DFT results

HSE06 + SOC gives ordered Ba₁.₅Ca₀.₅Ge [Ibam] an a-axis electrical conductivity per relaxation time σ/τ of the undoped material at 300 K of 0.0022 ×10¹⁸ per Ω m s, an a-axis electrical conductivity per relaxation time σ/τ of the undoped material at 600 K of 0.17 ×10¹⁸ per Ω m s, an a-axis electrical conductivity per relaxation time σ/τ of the undoped material at 900 K of 0.92 ×10¹⁸ per Ω m s, a relaxation-time-normalized electrical conductivity of the undoped crystal parallel to the b axis at 300 K of 0.00050 ×10¹⁸ per Ω m s, a relaxation-time-normalized electrical conductivity of the undoped crystal parallel to the b axis at 600 K of 0.037 ×10¹⁸ per Ω m s and a relaxation-time-normalized electrical conductivity of the undoped crystal parallel to the b axis at 900 K of 0.21 ×10¹⁸ per Ω m s.
r2SCAN + SOC predicts that ordered In₂Se₀.₅S₂.₅ [Pmmn] (remark: The undoped crystal's own electrons and holes change the coefficient by 10 μV/K or more up to 10¹⁹ per cm³ at 900 K, and the second set's often at heavier doping and lower temperature too. Those values hang on the gap, and on giving electrons and holes the same relaxation time. r2SCAN usually makes a gap too narrow. HSE06 gives these bands a gap of 1.27 eV) has an a-axis electrical conductivity per relaxation time σ/τ of the undoped material at 600 K of 0.0019 ×10¹⁸ per Ω m s, an a-axis electrical conductivity per relaxation time σ/τ of the undoped material at 900 K of 0.052 ×10¹⁸ per Ω m s, a relaxation-time-normalized electrical conductivity of the undoped crystal parallel to the b axis at 600 K of 0.0026 ×10¹⁸ per Ω m s, a relaxation-time-normalized electrical conductivity of the undoped crystal parallel to the b axis at 900 K of 0.066 ×10¹⁸ per Ω m s, an intrinsic c-axis conductivity normalised by the relaxation time τ at 600 K of 0.0021 ×10¹⁸ per Ω m s and an intrinsic c-axis conductivity normalised by the relaxation time τ at 900 K of 0.056 ×10¹⁸ per Ω m s.
r2SCAN + SOC predicts that ordered RuAs₁.₅P₀.₅ [Pm] (remark: The undoped crystal's own electrons and holes change the coefficient by 10 μV/K or more up to 10¹⁸ per cm³ at 600 K and up to 10²⁰ at 900 K, and the second set's often at heavier doping and lower temperature too. Those values hang on the gap, and on giving electrons and holes the same relaxation time. r2SCAN usually makes a gap too narrow. HSE06 gives these bands a gap of 0.84 eV) has a σ_3/τ (undoped, 300 K) of 0.00016 ×10¹⁸ per Ω m s, a σ_3/τ (undoped, 600 K) of 0.052 ×10¹⁸ per Ω m s and a σ_3/τ (undoped, 900 K) of 0.54 ×10¹⁸ per Ω m s.
HSE06 + SOC predicts that BaSrMgBi2 [Cmc21] has an a-axis electrical conductivity per relaxation time σ/τ of the undoped material at 300 K of 0.0025 ×10¹⁸ per Ω m s, an a-axis electrical conductivity per relaxation time σ/τ of the undoped material at 600 K of 0.17 ×10¹⁸ per Ω m s, an a-axis electrical conductivity per relaxation time σ/τ of the undoped material at 900 K of 0.96 ×10¹⁸ per Ω m s, a relaxation-time-normalized electrical conductivity of the undoped crystal parallel to the b axis at 600 K of 0.065 ×10¹⁸ per Ω m s and a relaxation-time-normalized electrical conductivity of the undoped crystal parallel to the b axis at 900 K of 0.33 ×10¹⁸ per Ω m s.
HSE06 + SOC predicts that Bi₃Mg₃La [R-3] has an a-axis electrical conductivity per relaxation time σ/τ of the undoped material at 300 K of 0.00045 ×10¹⁸ per Ω m s, an a-axis electrical conductivity per relaxation time σ/τ of the undoped material at 600 K of 0.12 ×10¹⁸ per Ω m s, an a-axis electrical conductivity per relaxation time σ/τ of the undoped material at 900 K of 0.91 ×10¹⁸ per Ω m s, an intrinsic c-axis conductivity normalised by the relaxation time τ at 300 K of 0.00047 ×10¹⁸ per Ω m s, an intrinsic c-axis conductivity normalised by the relaxation time τ at 600 K of 0.11 ×10¹⁸ per Ω m s and an intrinsic c-axis conductivity normalised by the relaxation time τ at 900 K of 0.82 ×10¹⁸ per Ω m s.
HSE06 + SOC gives Ge₃As₂P [C2/m] an intrinsic electrical conductivity divided by the relaxation time at 600 K of 0.00062 ×10¹⁸ per Ω m s and an intrinsic electrical conductivity divided by the relaxation time at 900 K of 0.028 ×10¹⁸ per Ω m s.
r2SCAN + SOC predicts that ordered AgInTe₀.₅S₁.₅ [C2] (remark: The undoped crystal's own electrons and holes change the coefficient by 10 μV/K or more up to 10¹⁹ per cm³ at 900 K, and the second set's often at heavier doping and lower temperature too. Those values hang on the gap, and on giving electrons and holes the same relaxation time. r2SCAN usually makes a gap too narrow. HSE06 gives these bands a gap of 1.29 eV) has an intrinsic electrical conductivity divided by the relaxation time at 600 K of 0.0029 ×10¹⁸ per Ω m s and an intrinsic electrical conductivity divided by the relaxation time at 900 K of 0.069 ×10¹⁸ per Ω m s.
r2SCAN + SOC gives Ca₃SbAs [Pmmn] (remark: The undoped crystal's own electrons and holes change the coefficient by 10 μV/K or more up to 10¹⁸ per cm³ at 900 K, and the second set's often at heavier doping and lower temperature too. Those values hang on the gap, and on giving electrons and holes the same relaxation time. r2SCAN usually makes a gap too narrow. HSE06 gives these bands a gap of 1.19 eV) an intrinsic electrical conductivity divided by the relaxation time at 600 K of 0.00029 ×10¹⁸ per Ω m s and an intrinsic electrical conductivity divided by the relaxation time at 900 K of 0.014 ×10¹⁸ per Ω m s.
HSE06 + SOC gives ZrInAgS₄ [Imma] an a-axis electrical conductivity per relaxation time σ/τ of the undoped material at 900 K of 0.00094 ×10¹⁸ per Ω m s, a relaxation-time-normalized electrical conductivity of the undoped crystal parallel to the b axis at 900 K of 0.0011 ×10¹⁸ per Ω m s and an intrinsic c-axis conductivity normalised by the relaxation time τ at 900 K of 0.00084 ×10¹⁸ per Ω m s.
HSE06 + SOC gives TaAgS₃ [Cmcm] an intrinsic electrical conductivity divided by the relaxation time at 300 K of 0.00042 ×10¹⁸ per Ω m s, an intrinsic electrical conductivity divided by the relaxation time at 600 K of 0.061 ×10¹⁸ per Ω m s and an intrinsic electrical conductivity divided by the relaxation time at 900 K of 0.41 ×10¹⁸ per Ω m s.
r2SCAN + SOC gives ordered ZnTe₀.₂Se₀.₈ [I-4m2] an intrinsic electrical conductivity divided by the relaxation time at 900 K of 0.00084 ×10¹⁸ per Ω m s.
r2SCAN + SOC gives SnCdAg₂Te₃S [Cm] (remark: The undoped crystal's own electrons and holes change the coefficient by 10 μV/K or more up to 10¹⁸ per cm³ at 300 K, up to 10¹⁹ at 600 K and up to 10²⁰ at 900 K, and the second set's often at heavier doping and lower temperature too. Those values, of which some even have their sign reversed, hang on the gap, and on giving electrons and holes the same relaxation time. r2SCAN usually makes a gap too narrow. HSE06 gives these bands a gap of 0.57 eV) a σ_3/τ (undoped, 300 K) of 0.019 ×10¹⁸ per Ω m s, a σ_3/τ (undoped, 600 K) of 0.32 ×10¹⁸ per Ω m s and a σ_3/τ (undoped, 900 K) of 1.1 ×10¹⁸ per Ω m s.
HSE06 + SOC gives BiAsS₃ [Pnma] an a-axis electrical conductivity per relaxation time σ/τ of the undoped material at 900 K of 0.0031 ×10¹⁸ per Ω m s, a relaxation-time-normalized electrical conductivity of the undoped crystal parallel to the b axis at 900 K of 0.0098 ×10¹⁸ per Ω m s and an intrinsic c-axis conductivity normalised by the relaxation time τ at 900 K of 0.0018 ×10¹⁸ per Ω m s.
r2SCAN + SOC predicts that alpha-Bi₂Rh (remark: The undoped crystal's own electrons and holes change the coefficient by 10 μV/K or more up to 10²⁰ per cm³ at 300 K, up to 10²¹ at 600 K and up to 10²¹ at 900 K, and the second set's often at heavier doping and lower temperature too. Those values, of which some even have their sign reversed, hang on the overlap, and on giving electrons and holes the same relaxation time. HSE06 gives these bands no gap) has a largest principal value of the undoped σ/τ tensor at 300 K of 25 ×10¹⁸ per Ω m s, a largest principal value of the undoped σ/τ tensor at 600 K of 36 ×10¹⁸ per Ω m s, a largest principal value of the undoped σ/τ tensor at 900 K of 48 ×10¹⁸ per Ω m s, an undoped conductivity-to-relaxation-time ratio in the second most conductive principal direction at 300 K of 21 ×10¹⁸ per Ω m s, an undoped conductivity-to-relaxation-time ratio in the second most conductive principal direction at 600 K of 33 ×10¹⁸ per Ω m s and an undoped conductivity-to-relaxation-time ratio in the second most conductive principal direction at 900 K of 46 ×10¹⁸ per Ω m s.
HSE06 + SOC predicts that Sr₂Sb₂O₂S₃ [C2/m] has an intrinsic electrical conductivity divided by the relaxation time at 900 K of 0.00042 ×10¹⁸ per Ω m s.
HSE06 + SOC predicts that SrBiCuOSe2 [P21/m] has a largest principal value of the undoped σ/τ tensor at 900 K of 0.0066 ×10¹⁸ per Ω m s.